DFT results

orthorhombic Pd2TbGe (space group Pnma) was studied in r2SCAN meta-GGA, where its orbital-resolved DOS at EF for Tb 5d (eV⁻¹ per Tb atom) equals 0.43, its orbital-resolved DOS at EF for Pd 4d (eV⁻¹ per Pd atom) equals 0.16, its orbital-resolved DOS at EF for Ge 4s (eV⁻¹ per Ge atom) equals 0.017 and its orbital-resolved DOS at EF for Ge 4p (eV⁻¹ per Ge atom) equals 0.35.
tetragonal Sn2RuSc (space group I4/mmm) was studied in r2SCAN meta-GGA, where its orbital-resolved DOS at EF for Sc 3d (eV⁻¹ per Sc atom) equals 0.35, its orbital-resolved DOS at EF for Ru 4d (eV⁻¹ per Ru atom) equals 0.37, its orbital-resolved DOS at EF for Sn 5s (eV⁻¹ per Sn atom) equals 0.076 and its orbital-resolved DOS at EF for Sn 5p (eV⁻¹ per Sn atom) equals 0.29.
CsRbPo4 (space group P4/mmm) was studied in r²SCAN+rVV10, where its orbital-resolved DOS at EF for Po 6p (eV⁻¹ per Po atom) equals 0.43.
tetragonal ordered CaPt2Sn0.5Si1.5 (space group P-4m2) was studied in r2SCAN meta-GGA, where its orbital-resolved DOS at EF for Ca 3d (eV⁻¹ per Ca atom) equals 0.30, its orbital-resolved DOS at EF for Pt 5d (eV⁻¹ per Pt atom) equals 0.29, its orbital-resolved DOS at EF for Sn 5s (eV⁻¹ per Sn atom) equals 0.036, its orbital-resolved DOS at EF for Sn 5p (eV⁻¹ per Sn atom) equals 0.28 and its orbital-resolved DOS at EF for Si 3p (eV⁻¹ per Si atom) equals 0.38.
Er5Bi3 (space group Pnma) was studied in r²SCAN+rVV10, where its orbital-resolved DOS at EF for Er 5d (eV⁻¹ per Er atom) equals 0.92, its orbital-resolved DOS at EF for Bi 6s (eV⁻¹ per Bi atom) equals 0.007 and its orbital-resolved DOS at EF for Bi 6p (eV⁻¹ per Bi atom) equals 0.086.
tetragonal Zn9PdRh2 (space group P4/mmm) was studied in r2SCAN meta-GGA, where its orbital-resolved DOS at EF for Rh 4d (eV⁻¹ per Rh atom) equals 0.54, its orbital-resolved DOS at EF for Pd 4d (eV⁻¹ per Pd atom) equals 0.19 and its orbital-resolved DOS at EF for Zn 3d (eV⁻¹ per Zn atom) equals 0.010.
Within r2SCAN meta-GGA, orthorhombic IrV2Ti (space group Ama2) is found to have an orbital-resolved DOS at EF for Ti 3d (eV⁻¹ per Ti atom) of 0.61, an orbital-resolved DOS at EF for V 3d (eV⁻¹ per V atom) of 0.84 and an orbital-resolved DOS at EF for Ir 5d (eV⁻¹ per Ir atom) of 0.28.
CsOsIrP2 (space group I-4m2) was studied in r2SCAN meta-GGA, where its orbital-resolved DOS at EF for Os 5d (eV⁻¹ per Os atom) equals 0.37, its orbital-resolved DOS at EF for Ir 5d (eV⁻¹ per Ir atom) equals 0.26 and its orbital-resolved DOS at EF for P 3p (eV⁻¹ per P atom) equals 0.17.
SrRh5P3 (space group Cmcm) was studied in r2SCAN meta-GGA, where its orbital-resolved DOS at EF for Sr 4d (eV⁻¹ per Sr atom) equals 0.12, its orbital-resolved DOS at EF for Rh 4d (eV⁻¹ per Rh atom) equals 0.39 and its orbital-resolved DOS at EF for P 3p (eV⁻¹ per P atom) equals 0.18.
Within r2SCAN meta-GGA, BaAgZn2 (space group R3m) is found to have an orbital-resolved DOS at EF for Ba 5d (eV⁻¹ per Ba atom) of 0.88, an orbital-resolved DOS at EF for Ag 4d (eV⁻¹ per Ag atom) of 0.043 and an orbital-resolved DOS at EF for Zn 3d (eV⁻¹ per Zn atom) of 0.006.
Within r²SCAN+U, cubic Pd4Cu3LaO12 (space group Im-3) is found to have an orbital-resolved DOS at EF for La 5d (eV⁻¹ per La atom) of 0.007, an orbital-resolved DOS at EF for La 4f (eV⁻¹ per La atom) of 0.004, an orbital-resolved DOS at EF for Cu 3d (eV⁻¹ per Cu atom) of 0.045, an orbital-resolved DOS at EF for Pd 4d (eV⁻¹ per Pd atom) of 0.56 and an orbital-resolved DOS at EF for O 2p (eV⁻¹ per O atom) of 0.15.
Within r2SCAN meta-GGA, trigonal Ga2CuNi3 (space group P-3m1) is found to have an orbital-resolved DOS at EF for Ni 3d (eV⁻¹ per Ni atom) of 0.65, an orbital-resolved DOS at EF for Cu 3d (eV⁻¹ per Cu atom) of 0.13, an orbital-resolved DOS at EF for Ga 4s (eV⁻¹ per Ga atom) of 0.049 and an orbital-resolved DOS at EF for Ga 4p (eV⁻¹ per Ga atom) of 0.31.